Formula & Space group & Case & Method & Remark & Result & expt. \\
\hline
C₂₅H₂₀Cl₄O₈S₄Si & I4̄, tetragonal & - & r²SCAN+rVV10 shifted to the HSE06 gap & - & direct absorption onset at α = 1 μm⁻¹ 4.11 eV; theoretical optical absorption onset relative to E_g 0.07 eV; direct absorption onset at α = 10 μm⁻¹ 4.11 eV; 589 nm absorption coefficient due to k-conserving transitions 0.00 per μm; theoretical maximum power conversion efficiency of a 0.5 μm thick solar cell from direct absorption 0.0 % & - \\
Zr₄Ir₂N & Fd3̄m, cubic & - & r²SCAN & - & shear modulus 79.4 GPa; modulus of elasticity in tension 210 GPa; Poisson ratio 0.32; density 10.6 g/cm3; bulk modulus under hydrostatic loading 196 GPa; elastic anisotropy index Aᵁ 0.16 & - \\
Sr3Hf3Sb2P4 & P-1 & - & PET-MAD-S 1.6 (machine-learned potential) & - & frequency of the lowest Γ-point optical mode (negative values denote imaginary frequencies) 71.89 cm^-1 & - \\
Al₄NPAs₂ & P4̄2m, tetragonal & -1% biaxial strain in the (001) plane & r²SCAN & - & frequency of the lowest Γ-point optical mode (negative values denote imaginary frequencies) 117.0 cm^-1 & - \\
diamond cubic silicon & - & Ga_Si-P_Si associate & HSE & - & association energy for E_F at the VBM (energy released on pairing) 0.76 eV; association energy for E_F at midgap (energy released on pairing) 0.76 eV; association energy for E_F at the CBM (energy released on pairing) 0.76 eV; association energy for neutral pair from neutral constituents (energy released on pairing) 1.91 eV & - \\
B20 cobalt monogermanide & P2₁3, cubic & - & r²SCAN & - & density 9.05 g/cm3; energy relative to competing phases 84 meV per atom; cohesive energy 4.32 eV atom⁻¹; electronic density of states at the Fermi level N(E_F) 0.25 per eV per atom & CoGe (Ni3Sn4 type, C2/m): density = 8.24 g/cm³ (pycnometric) \\
La2Pt2O7 & Fd-3m & - & HSE & - & theoretical E_g (direct) 2.92 eV & - \\
MgMoO4 & C2/c & - & r²SCAN+rVV10 & - & first-order pressure coefficient of the electronic gap -57.0 meV/GPa; theoretical ∂E_g/∂(ln V) 2.35 eV; theoretical direct band gap deformation potential ∂E_g,dir/∂ln V 2.33 eV; bulk modulus under hydrostatic loading 41.2 GPa & - \\
lithium orthoplumbate (Li₄PbO₄) & Cmcm, orthorhombic & - & r²SCAN & - & average QTAIM atomic volume of Li 3.0 Å^3; average QTAIM atomic volume of Pb 17.4 Å^3; average QTAIM atomic volume of O 17.1 Å^3 & - \\
Co3AlSi5 & C2/c & - & r²SCAN & - & PDOS(E_F) of cobalt 3d orbitals per eV per atom of Co 0.58; PDOS(E_F) of aluminum 3p orbitals per eV per atom of Al 0.30; PDOS(E_F) of silicon 3p orbitals per eV per atom of Si 0.28 & - \\
NbI2Br2 & Immm & - & Boltzmann equation in r²SCAN+rVV10 & - & fraction of the phonon thermal conductivity carried by interband tunneling at 300 K (r2SCAN BTE) 4.95 %; κ_ph anisotropy ratio (max/min, 300 K, r2SCAN-BTE) 5.60; lowest directional κ_L at 300 K (r2SCAN, phonon BTE) 0.49 W/(m·K); mean phonon Γ/ω at 300 K (r2SCAN BTE) 2.02 %; average κ_lat (r2SCAN+vdW, 300 K) 1.29 W/(m·K) & - \\
HgSn & Pm3̄m, cubic & - & r²SCAN & - & D(E) averaged from about 0.2 eV below to about 0.2 eV above E_F 0.437 states/eV per atom; mean magnitude of the group velocity on the Fermi surface 13.08 10⁵ m/s & - \\
ZrCoCuSi₂ & I4̄m2, tetragonal & - & r²SCAN & - & compression modulus 169 GPa & - \\
La₄Pd₁₂In & Im3̄m, cubic & - & r²SCAN & - & number of 5s electrons per indium atom in filled states 1.1; band center ε_5s − E_F of occupied In states -6.40 eV; number of 5p electrons per indium atom in filled states 2.2; band center ε_5p − E_F of occupied In states -2.67 eV & - \\
Bi₂Se & P3̄m1, trigonal & - & r²SCAN+D4 & - & ΔH_f -0.24 eV atom⁻¹ & - \\
amorphous Ni61Si39 & - & - & r²SCAN & a learned potential made the glass; this method failed its lab check & κ_e + κ_L at 100 K 1.84 W/(m·K); κ_e + κ_L at 150 K 2.63 W/(m·K); κ_e + κ_L at 200 K 3.36 W/(m·K); κ_e + κ_L at 250 K 4.07 W/(m·K); κ_e + κ_L at 400 K 6.14 W/(m·K); κ_e + κ_L at 500 K 7.51 W/(m·K) & - \\